DFT results

Pd5Te (C2/m) by GGA-PBEsol -> volume of the unit cell (Z = 2) 186.6 Å³
SiPdGe (P4/nmm, #129) by GGA-PBEsol -> volume of the unit cell 96.40 Å³, number of atoms in the cell 6
cristobalite-type BAsO₄ (I4̄, #82) by LDA -> volume of the unit cell 132.7 Å³, number of atoms in the cell 12, volume per atom 11.06 Å³
InPO4 (Pnma) by r²SCAN -> volume of the unit cell (Z = 4) 304.6 Å³
SeCl₄ (C2/c, #15) by rVV10 -> volume of the unit cell 2113 Å³, number of formula units Z 16, volume per atom 26.41 Å³
CsRh₂Si₂ (I4/mmm, #139) by r²SCAN -> volume of the unit cell 243.6 Å³, number of atoms in the cell 10
Ti₂CN (R3̄m, #166) by r²SCAN -> volume of the unit cell (hexagonal axes) 235.4 Å³, number of atoms in the cell 24
ZrCuSiP (P4/nmm, #129) by r²SCAN -> volume of the unit cell 121.8 Å³, number of atoms in the cell 8
ordered AgAl₀.₂₅Ga₀.₇₅Te₂ (Cm, #8) by r²SCAN -> volume of the unit cell (32 atoms) 992.9 Å³
Sn₂ZrSe₅Te (Cm, #8) by vdW-DF-cx -> volume of the unit cell 486.2 Å³, number of atoms in the cell 18, volume per atom 27.01 Å³
Ge₂WSe₇ (C2, #5) by r2SCAN+rVV10 -> volume of the unit cell (Z = 8) 2198 Å³
L12 Pd₃Fe by EAM (force field) -> volume of the unit cell 56.13 Å³, number of formula units Z 1
thortveitite-type In₂Si₂O₇ by PBE0 -> volume of the unit cell 263.3 Å³, number of formula units Z 2
Cs7RbAs2I2 (Pm) by r²SCAN -> volume of the unit cell 699.6 Å³, number of formula units Z 1, volume per atom 58.30 Å³
WSb2O6 (Fmm2) by r²SCAN -> volume of the unit cell (Z = 4) 510.5 Å³
RbLaV2O6 (Fm-3m) by GGA-PBEsol -> volume of the unit cell 450.9 Å³, number of formula units Z 4